* Gd5Po2O10Cl3 [C2/m], Mössbauer hyperfine parameters of 155Gd: r2SCAN average Mössbauer isomer shift (IS) referenced to a source in a matrix of SmPd3 0.54 mm/s